{"formula": "CaGe(PO4)2", "sg": "C2/c", "xc": "PBE0", "conventional cell volume (Z = 4) [Å³]": 560.2}
{"formula": "ordered Hg0.2Zn0.8Te", "sg": "R3m, No. 160", "xc": "DFT (LDA)", "conventional cell volume (hexagonal axes, 30 atoms) [Å³]": 876.9, "volume per atom [Å³]": 29.23}
{"formula": "AlPtMo5Ti", "sg": "Pmm2, No. 25", "xc": "r2SCAN-L", "conventional cell volume [Å³]": 124.4, "number of formula units Z": 1}
{"formula": "SnCo", "sg": "P63/mmc, No. 194", "xc": "DFT-r2SCAN", "conventional cell volume [Å³]": 69.01, "number of formula units Z": 2, "volume per atom [Å³]": 17.25}
{"formula": "Mn4NdSi2", "sg": "P42/mnm, No. 136", "xc": "DFT-r2SCAN", "conventional cell volume (Z = 2) [Å³]": 235.1, "volume per atom [Å³]": 16.79}
{"formula": "BiCoO3", "sg": "Cc", "xc": "r2SCAN+U", "conventional cell volume (Z = 4) [Å³]": 243.8, "volume per atom [Å³]": 12.19}
{"formula": "griceite (LiF)", "xc": "PET-OMat (a learned potential that was trained on PBE), at its own relaxed structure and not DFT's", "conventional cell volume (Z = 4) [Å³]": 66.96}
{"formula": "ZrTi2C", "sg": "Cmmm", "xc": "DFT-r2SCAN", "conventional cell volume (8 atoms) [Å³]": 127.5}
{"formula": "Ga2InPAs2", "sg": "I-4m2, No. 119", "xc": "PET-OMat-S (machine-learned potential)", "conventional cell volume (12 atoms) [Å³]": 295.2}
{"formula": "PtNa2S2", "sg": "Immm, No. 71", "xc": "DFT-PBEsol", "conventional cell volume (Z = 2) [Å³]": 197.0}
{"formula": "AlScO3", "sg": "R3c, No. 161", "xc": "MACE-MPA-0 (machine-learned potential)", "conventional cell volume (hexagonal axes) [Å³]": 300.6, "number of atoms in the cell": 30}
{"formula": "PrFe4Ga8", "sg": "I4/mmm", "xc": "DFT-PBE", "conventional cell volume [Å³]": 396.0, "number of formula units Z": 2}
{"formula": "Cu13Ni2", "sg": "P-1, No. 2", "xc": "DFT-r2SCAN", "conventional cell volume [Å³]": 169.0, "number of formula units Z": 1}
{"formula": "Pb3Ca2As3O12Br", "sg": "P63/m, No. 176", "xc": "DFT-PBEsol", "conventional cell volume [Å³]": 649.9, "number of formula units Z": 2, "volume per atom [Å³]": 15.47}
{"formula": "Mn2In2N3Cl3", "sg": "P-6m2, No. 187", "xc": "DFT-PBE", "conventional cell volume [Å³]": 170.8, "number of formula units Z": 1}
{"formula": "Bi5Ga3", "sg": "R3m, No. 160", "xc": "r2SCAN+rVV10", "conventional cell volume (hexagonal axes) [Å³]": 784.6, "number of atoms in the cell": 24}
{"formula": "MgCeRbBr6", "sg": "P-31c, No. 163", "xc": "r2SCAN+U", "conventional cell volume (18 atoms) [Å³]": 691.0, "volume per atom [Å³]": 38.39}
{"formula": "hcp Cd", "sg": "P63/mmc", "xc": "DFT-PBEsol", "conventional cell volume (2 atoms) [Å³]": 41.80, "volume per atom [Å³]": 20.90}
{"formula": "LuBa2O3F", "sg": "P4/nmm, No. 129", "xc": "SOGGA", "conventional cell volume [Å³]": 244.8, "number of atoms in the cell": 14}
{"formula": "wurtzite AlN", "xc": "revTPSS", "conventional cell volume (Z = 2) [Å³]": 42.02, "volume per atom [Å³]": 10.51}
{"formula": "RuNbHfN3", "sg": "P312, No. 149", "xc": "DFT-r2SCAN", "conventional cell volume [Å³]": 130.2, "number of formula units Z": 2}
{"formula": "BiFe4V4As3", "sg": "P-43m, No. 215", "xc": "DFT-PBEsol", "conventional cell volume [Å³]": 170.6, "number of formula units Z": 1}
{"formula": "antifluorite Be2Si", "xc": "DFT-r2SCAN", "conventional cell volume (12 atoms) [Å³]": 147.5, "volume per atom [Å³]": 12.29}
{"formula": "Ge5S3Te2", "sg": "Immm, No. 71", "xc": "DFT-r2SCAN", "conventional cell volume [Å³]": 449.6, "number of formula units Z": 2}